Calculated properties

Compound & Symmetry & Functional & Result \\
\hline
Mn4Pr3Sn4 & Immm, no. 71 & DFT (r2SCAN) & largest sphere-integrated spin magnetic moment (4f moments omitted) 4.02 μB; energy of the most stable non-altermagnetic spin configuration with respect to the most stable altermagnetic one -106 meV per magnetic atom \\
TmCrTeO6 & P-31c & r2SCAN+U & largest sphere-integrated spin magnetic moment (4f moments omitted) 2.42 μB \\
CFe2Si2Tm2 & C2/m, no. 12 & DFT (r2SCAN) & largest sphere-integrated spin magnetic moment (4f moments omitted) 1.31 μB \\
DyMn2Si2 & I4/mmm, no. 139 & DFT (r2SCAN) & largest sphere-integrated spin magnetic moment (4f moments omitted) 2.36 μB \\